Calculated properties

r²SCAN+rVV10 gives InSc2AlO5 (P3m1) a cell volume V (9 atoms) of 116.8 Å³.
r²SCAN+rVV10 gives CsNb<sub>2</sub>CSe<sub>2</sub> (P4/mmm, no. 123) a unit cell volume of 138.8 Å³, a number of atoms in the cell of 6 and a volume per atom of 23.13 Å³.
r²SCAN predicts that SrPdCu (Imma, no. 74) has a cell volume (12 atoms) of 232.3 Å³.
PET-OMat-S (machine-learned potential) predicts that FeMn<sub>2</sub>Pt (Pmmm, no. 47) (remark: not the ground state) has a cell volume V (4 atoms) of 47.67 Å³.
r²SCAN+rVV10 gives GdNiPtZn<sub>3</sub> (R3m, no. 160) a conventional cell volume (hexagonal axes) of 269.8 Å³ and a number of atoms in the cell of 18.
PET-OMat-S (machine-learned potential) gives Lu<sub>4</sub>PdAuCu<sub>2</sub> (Pm, no. 6) a unit-cell volume (Z = 1) of 167.8 Å³.
r²SCAN predicts that Sc<sub>2</sub>GaO<sub>4</sub> (C2/m, no. 12) has a conventional cell volume of 353.9 Å³, a number of formula units Z of 4 and a volume per atom of 12.64 Å³.
r²SCAN predicts that Mo (Fm-3m) has a unit cell volume of 63.62 Å³ and a number of atoms in the cell of 4.
GGA-PBEsol gives Hf<sub>4</sub>AlN<sub>2</sub> (Cmcm, no. 63) a unit cell volume of 416.4 Å³, a number of formula units Z of 4 and a volume per atom of 14.87 Å³.
GGA-PBE predicts that Mn<sub>6</sub>GaSn (P-6m2, no. 187) (remark: not the ground state) has a unit cell volume of 104.2 Å³ and a number of formula units Z of 1.
HSE gives La2AlCd (P4/mmm) a conventional cell volume of 116.4 Å³ and a number of formula units Z of 1.
r²SCAN gives NiVO<sub>4</sub> (C2/m, no. 12) a unit-cell volume of 262.1 Å³ and a number of atoms in the cell of 24.